DFT results

- Na₂MnBr₂Cl₂ [Cmmm]: DFT (r2SCAN) conventional cell volume 361.1 Å³, number of formula units Z 2
- Al5P4As [I-4]: TPSS cell volume 423.4 Å³, number of formula units Z 2